First-principles data

Crystal & Space group & Functional & Result \\
\hline
PbHF & F-43m & LAK & conventional cell volume (Z = 4) 207.5 Å³; volume per atom 17.29 Å³ \\
SmGaSb2 & C2221 & r²SCAN & conventional cell volume 420.0 Å³; number of atoms in the cell 16 \\